Calculated properties

## Ca3SiO4Cl2 (space group P21/c, monoclinic)
r2SCAN results
mean Bader charge (Ca): 1.62 e
mean Bader charge (Si): 3.29 e
mean Bader charge (O): -1.62 e
mean Bader charge (Cl): -0.83 e

## SnAlAgS4 (space group I-4, tetragonal)
r2SCAN results
mean Bader charge (Ag): 0.45 e
mean Bader charge (Al): 2.34 e
mean Bader charge (Sn): 1.61 e
mean Bader charge (S): -1.10 e

## AlPt2Ba5O11 (space group Pnma, orthorhombic)
r2SCAN results
mean Bader charge (Ba): 1.59 e
mean Bader charge (Pt): 1.60 e
mean Bader charge (Al): 2.54 e
mean Bader charge (O): -1.25 e

## Mg14ZrSn (space group Amm2)
r2SCAN results
mean Bader charge (Mg): 0.45 e
mean Bader charge (Zr): -3.50 e
mean Bader charge (Sn): -2.64 e

## UFeKSe3 (space group Cmcm, orthorhombic)
r²SCAN+rVV10 results
mean Bader charge (K): 0.82 e
mean Bader charge (Fe): 0.67 e
mean Bader charge (U): 1.83 e
mean Bader charge (Se): -1.11 e

## CuTi6Se2 (space group P-62m, hexagonal)
r2SCAN results
mean Bader charge (Ti): 0.93 e
mean Bader charge (Cu): -2.07 e
mean Bader charge (Se): -1.75 e

## Ce(IO3)3 (space group P21/c)
r2SCAN results
mean Bader charge (Ce): 2.29 e
mean Bader charge (I): 2.72 e
mean Bader charge (O): -1.16 e

## Co6MoV (space group P-6m2, hexagonal)
r2SCAN results
mean Bader charge (V): 1.14 e
mean Bader charge (Mo): 0.70 e
mean Bader charge (Co): -0.31 e

## Ga2Pt3NiY2 (space group P3m1, trigonal)
r2SCAN results
mean Bader charge (Y): 1.80 e
mean Bader charge (Ni): -0.44 e
mean Bader charge (Pt): -1.33 e
mean Bader charge (Ga): 0.42 e

## CeCaTl2S4 (space group P2/m, monoclinic)
r²SCAN+rVV10 results
mean Bader charge (Tl): 0.61 e
mean Bader charge (Ca): 1.51 e
mean Bader charge (Ce): 1.94 e
mean Bader charge (S): -1.17 e

## Sn4Ir4Sr3 (space group I-43m, cubic)
r2SCAN results
mean Bader charge (Sr): 1.39 e
mean Bader charge (Ir): -1.18 e
mean Bader charge (Sn): 0.14 e

## MoCrB (space group Pnma)
r2SCAN results
mean Bader charge (Mo): 0.61 e
mean Bader charge (Cr): 0.55 e
mean Bader charge (B): -1.16 e

## Ru2SrO6 (space group P-31m, trigonal)
r2SCAN results
mean Bader charge (Sr): 1.71 e
mean Bader charge (Ru): 2.13 e
mean Bader charge (O): -0.99 e

## Ba3AlO (space group Pm-3m)
r²SCAN+rVV10 results
mean Bader charge (Ba): 1.12 e
mean Bader charge (Al): -1.87 e
mean Bader charge (O): -1.49 e

## TiTa2Ru (space group I4/mmm)
r2SCAN results
mean Bader charge (Ti): 1.26 e
mean Bader charge (Ta): 0.06 e
mean Bader charge (Ru): -1.38 e

## KCuF4 (space group P21/c)
r2SCAN results
mean Bader charge (K): 0.92 e
mean Bader charge (Cu): 1.61 e
mean Bader charge (F): -0.63 e

## InIrCa (space group P-62m, hexagonal)
r2SCAN results
mean Bader charge (Ca): 1.36 e
mean Bader charge (Ir): -1.65 e
mean Bader charge (In): 0.29 e

## NaScMo2O8 (space group P-3m1)
r2SCAN results
mean Bader charge (Na): 0.91 e
mean Bader charge (Sc): 2.19 e
mean Bader charge (Mo): 2.75 e
mean Bader charge (O): -1.07 e

## CaPt2Zn5 (space group Immm)
r2SCAN results
mean Bader charge (Ca): 1.44 e
mean Bader charge (Pt): -1.32 e
mean Bader charge (Zn): 0.24 e

## Mo2VInO8 (space group P-3m1, trigonal)
r²SCAN+U results
mean Bader charge (In): 0.94 e
mean Bader charge (V): 2.09 e
mean Bader charge (Mo): 2.76 e
mean Bader charge (O): -1.07 e

## In2TlKI8 (space group I-4m2, tetragonal)
r²SCAN+rVV10 results
mean Bader charge (K): 0.85 e
mean Bader charge (Tl): 0.65 e
mean Bader charge (In): 1.17 e
mean Bader charge (I): -0.48 e

## Y2ZnSe4 (space group Fd-3m)
r²SCAN+rVV10 results
mean Bader charge (Y): 1.96 e
mean Bader charge (Zn): 0.91 e
mean Bader charge (Se): -1.21 e

## Ca2Pt4Zn3Ga (space group P-4m2)
r2SCAN results
mean Bader charge (Ca): 1.47 e
mean Bader charge (Pt): -1.14 e
mean Bader charge (Zn): 0.35 e
mean Bader charge (Ga): 0.55 e

## Au5As3 (space group Amm2, orthorhombic)
r2SCAN results
mean Bader charge (Au): -0.10 e
mean Bader charge (As): 0.17 e